Simulation summary

Sc$_{2}$Te$_{3}$ (Immm)
functional: r2SCAN+rVV10
magnetic moment per atom: 0.00 μB per atom

B$_{3}$CSc$_{2}$ (Cmcm)
functional: r²SCAN
magnetic moment per atom: 0.00 μB per atom

HfTi2N2 (R-3m)
functional: r²SCAN
magnetic moment per atom: 0.00 μB per atom

AlLa$_{3}$MnS$_{7}$ (P6$_{3}$)
functional: r²SCAN
magnetic moment per atom: 0.00 μB per atom

dmitryivanovite (Al$_{2}$CaO$_{4}$)
functional: r²SCAN
magnetic moment per atom: 0.00 μB per atom

MnRu$_{2}$Se$_{5}$ (C2/m)
functional: r2SCAN+rVV10
remark: the magnetic order is undecided
magnetic moment per atom: 0.38 μB per atom

CuNbTi (P2$_{1}$/m)
functional: r²SCAN
magnetic moment per atom: 0.15 μB per atom

As$_{3}$MnRh$_{4}$Y$_{2}$ (P$\bar{4}$m2)
functional: r²SCAN
magnetic moment per atom: 0.00 μB per atom

cubic Co$_{3}$O$_{4}$
functional: RPBE
remark: in its own antiferromagnetic order
magnetic moment per atom: 0.00 μB per atom

orthorhombic perovskite F$_{3}$NaNi
functional: r2SCAN+U
magnetic moment per atom: 0.00 μB per atom
experiment: F3NaNi (phase not stated): saturation moment per atom = 0.0118 μB (in a saturating field, 77 K, weak ferromagnetic moment of canted antiferromagnet)

Cr$_{11}$Si$_{5}$ (Pm$\bar{3}$m)
functional: r²SCAN
remark: doubtful
magnetic moment per atom: 0.62 μB per atom

C$_{10}$H$_{14}$FeN$_{4}$O$_{12}$ (P$\bar{1}$), under an applied pressure of 2 GPa
functional: r2SCAN+rVV10
magnetic moment per atom: 0.10 μB per atom